DFT results

r2SCAN+rVV10 predicts that C9H5N (space group P-1) has a field gradient Vzz (N) of -9.48 ×10²¹ V/m², a field gradient's asymmetry (N) of 0.31, a quadrupole coupling size (N) of 4.68 MHz and a highest NQR line (N) of 3.88 MHz. DD-r2SCANH with spin-orbit coupling predicts that AgCdAlTe$_{3}$ (space group I$\bar{4}$2d, no. 122) has a calculated band gap of 1.82 eV. r2SCAN+D4 gives WSeS (space group Pnnm, no. 58) a magnetic moment of 0.00 μB per atom. DFT (r2SCAN) gives CoIr$_{6}$Pt (space group C2/m, no. 12) a field gradient Vzz (Co) of 1.18 ×10²¹ V/m², a field gradient's asymmetry (Co) of 0.54, a quadrupole coupling size (Co) of 12.0 MHz and a highest NQR line (Co) of 2.50 MHz. DFT (r2SCAN) gives RuZn3 (space group Pm-3m) a bulk modulus of 160 GPa. MACE-MPA-0 (machine-learned potential) gives BeZn$_{2}$CdTe$_{4}$ (space group P$\bar{4}$2m, no. 111) an elastic constant C44 of 27.86 GPa, a Poisson's ratio (Hill average) of 0.316, a longitudinal speed of sound in a polycrystal of 3.699 km/s, a transverse speed of sound in a polycrystal of 1.918 km/s and an elastic Debye temperature of 206.7 K. r2SCAN+rVV10 predicts that La$_{2}$BiN (space group P4/nmm, no. 129) has a highest mode slope of 5.1 cm-1/GPa, a highest mode Gruneisen parameter of 0.67, a least Gruneisen parameter of modes from 50 cm-1 of -2.4 and a bulk modulus of 63 GPa. DFT (r2SCAN) predicts that Ti$_{6}$Co$_{4}$CuAg (space group I4/mmm, no. 139) has a volume of 14.2 Å³ per atom.